DFT results

Si3P2 (#12) | Slack's formula on r²SCAN's elastic constants | lattice thermal conductivity at 300 K from the Slack model: 2.3 W/m-K
NaAgO2 (#62) | Slack's formula on r²SCAN+rVV10's elastic constants | lattice thermal conductivity at 300 K from the Slack model: 2.1 W/m-K
Ruddlesden-Popper Sr3Fe2O6 (#139) | Slack's formula on r²SCAN+U's elastic constants | lattice thermal conductivity at 300 K from the Slack model: 7.8 W/m-K
Ba2ZnSb2 (#72) | Slack's formula on r²SCAN+rVV10's elastic constants | lattice thermal conductivity at 300 K from the Slack model: 2.3 W/m-K